{"formula": "Mg2BiNa3O6", "sg": "C2/m", "xc": "Boltzmann equation in r2SCAN", "proportion of the phonon thermal conductivity due to interband tunnelling at 300 K in r2SCAN [%]": 5, "r2SCAN BTE lattice thermal conductivity at 300 K, averaged over x, y and z [W m⁻¹ K⁻¹]": 6.04, "ratio of maximum to minimum directional lattice thermal conductivity at 300 K from the Boltzmann transport equation with the r2SCAN functional": 1.55, "minimum principal component of κph(300 K) from the BTE at the r²SCAN level [W m⁻¹ K⁻¹]": 4.54, "average frequency-normalised phonon broadening at 300 K at the r2SCAN level [%]": 1.6}